First-principles data

Calculations on Br6LiNaU (space group #163) with r²SCAN+U yield a magnitude of the Li quadrupole coupling constant of 0.0069 MHz, a highest Li NQR frequency of 0.0035 MHz, a Vzz(Br) of 8.99 ×10²¹ V/m², an asymmetry parameter of the electric field gradient at Br of 1, a magnitude of the Br quadrupole coupling constant of 67.1 MHz and a highest Br NQR frequency of 38.7 MHz.